DFT results

## monoclinic Cu2 O8 Ti3 (C2/m, no. 12)
r²SCAN+U results
mean free path at which the normalized cumulative κph reaches 0.5 at 300 K in r²SCAN+U BTE calculations: 14.5 nm
4-phonon to total scattering rate ratio τ_4ph⁻¹/τ_tot⁻¹ for heat-carrying modes (phonon BTE, r2SCAN+U, 300 K): 13.4 %

## MgSc3Fe2 (P4/mmm), (110) surface, 6.6 Å film
PET-OMat-S (machine-learned potential) results
surface energy γ: 1.37 J/m^2

## Cs4VTe4 (P42/nmc)
r²SCAN+rVV10 results
average net Bader charge per Cs atom: 0.77 e
average net Bader charge per V atom: 1.20 e
average net Bader charge per Te atom: -1.07 e

## beta-europium(II) orthosilicate
r2SCAN results
5d orbital population per Eu atom (occupied states): 0.8
occupied Eu 5d band center relative to the valence band maximum: -6.69 eV
4f orbital population per Eu atom (occupied states): 7.0
occupied Eu 4f band center relative to the valence band maximum: -0.32 eV
3p orbital population per Si atom (occupied states): 0.9
occupied Si 3p band center relative to the valence band maximum: -8.09 eV